Calculated properties

r2SCAN+rVV10 predicts that Ba3Pa2PuAs6 (C2/m) has an electrons per atom (filled shells, Ba 5p) of 6.0, a band centre from the Fermi level (filled shells, Ba 5p) of -13.74 eV, an electrons per atom (filled shells, Pa 6d) of 2.9, an electrons per atom (filled shells, Pa 5f) of 1.6, a band centre from the Fermi level (filled shells, Pa 5f) of -1.62 eV and an electrons per atom (filled shells, Pu 6d) of 2.2.
r2SCAN+rVV10 gives Ba3SnN (P63/mmc, No. 194) an electrons per atom (filled shells, Ba 5p) of 6.0, a band centre from the Fermi level (filled shells, Ba 5p) of -13.17 eV, an electrons per atom (filled shells, Sn 5s) of 1.8, a band centre from the Fermi level (filled shells, Sn 5s) of -6.13 eV, an electrons per atom (filled shells, Sn 5p) of 3.9 and a band centre from the Fermi level (filled shells, Sn 5p) of -0.59 eV.
r²SCAN predicts that Sr2IrCu3Sn4 (P-4m2, No. 115) has an electrons per atom (filled shells, Sn 5p) of 3.2 and a band centre from the Fermi level (filled shells, Sn 5p) of -2.92 eV.
r²SCAN predicts that Ni2TaGa (P63/mmc) has an electrons per atom (filled shells, Ni 3d) of 8.8, a band centre from the Fermi level (filled shells, Ni 3d) of -2.63 eV, an electrons per atom (filled shells, Ta 5d) of 4.0, a band centre from the Fermi level (filled shells, Ta 5d) of -2.98 eV, an electrons per atom (filled shells, Ga 4s) of 1.2 and a band centre from the Fermi level (filled shells, Ga 4s) of -7.79 eV.
r2SCAN+rVV10 gives Zr4SnSe8 (R-3m) an electrons per atom (filled shells, Zr 4d) of 2.8, an electrons per atom (filled shells, Sn 5s) of 1.8, a band centre from the Fermi level (filled shells, Sn 5s) of -6.62 eV, an electrons per atom (filled shells, Sn 5p) of 1.6, an electrons per atom (filled shells, Se 4p) of 4.5 and a band centre from the Fermi level (filled shells, Se 4p) of -3.73 eV.
r²SCAN gives La3CuAl2O9 (P-3m1, No. 164) an electrons per atom (filled shells, La 5d) of 1.1, a band centre from the valence band top (filled shells, La 5d) of -2.88 eV, an electrons per atom (filled shells, La 4f) of 0.2, a band centre from the valence band top (filled shells, La 4f) of -1.87 eV, an electrons per atom (filled shells, Cu 3d) of 8.8 and a band centre from the valence band top (filled shells, Cu 3d) of -3.80 eV.
r2SCAN+U gives Pb2VOF6 (C2/c) an electrons per atom (filled shells, O 2p) of 4.6, a band centre from the valence band top (filled shells, O 2p) of -3.45 eV, an electrons per atom (filled shells, F 2p) of 5.6 and a band centre from the valence band top (filled shells, F 2p) of -4.35 eV.
r2SCAN+rVV10 predicts that Ti2Te3 (R-3, No. 148) has an electrons per atom (filled shells, Ti 3d) of 2.9, a band centre from the Fermi level (filled shells, Ti 3d) of -2.20 eV, an electrons per atom (filled shells, Te 5s) of 1.8, a band centre from the Fermi level (filled shells, Te 5s) of -11.76 eV, an electrons per atom (filled shells, Te 5p) of 4.5 and a band centre from the Fermi level (filled shells, Te 5p) of -3.43 eV.